ordered Ti₀.₇₅Zr₀.₂₅O₂ [P4̄m2], cell parameters taken from Hf₃ZrO₈; GW (G0W0 from PBE); theoretical E_gap: 3.11 eV